First-principles data

LAK predicts that AlLiK2H6 (Fm-3m) has a cell volume V of 470.5 Å³ and a number of atoms in the cell of 40.
SevenNet-0 (machine-learned potential) predicts that Sr2TiSnO6 (I4/m) has a unit cell volume (Z = 2) of 259.6 Å³.
HSE06 predicts that GaZnPdSr (Cm) has a conventional cell volume of 186.3 Å³ and a number of atoms in the cell of 8.
SevenNet-l3i5 (machine-learned potential) predicts that RbIF (Fmmm) has a conventional cell volume of 758.2 Å³ and a number of atoms in the cell of 24.
LDA predicts that MgHg3S4 (Amm2) has a volume of the conventional unit cell of 383.5 Å³ and a number of atoms in the cell of 16.
r2SCAN+rVV10 predicts that TiK2Te2Se (P-1) has a volume of the unit cell of 429.7 Å³, a number of formula units Z of 2 and a volume per atom of 35.81 Å³.
PBEsol gives Ge2BiAsTe5 (Cm) a unit-cell volume (18 atoms) of 528.7 Å³.
r2SCAN+rVV10 predicts that Bi2SrNa2O5 (P1) has a cell volume V of 162.9 Å³ and a number of formula units Z of 1.
LDA gives cadmium orthostannate (Pbam) a unit cell volume (Z = 2) of 173.7 Å³ and a volume per atom of 12.41 Å³.
PBEsol gives LaGeSi (I41md) a cell volume V of 265.2 Å³ and a number of atoms in the cell of 12.
r²SCAN predicts that lithium indium telluride (Pna21) has a volume of the unit cell (Z = 4) of 536.2 Å³.
PBEsol predicts that CaAg3Si2 (P6/mmm) has a conventional cell volume of 112.2 Å³ and a number of atoms in the cell of 6.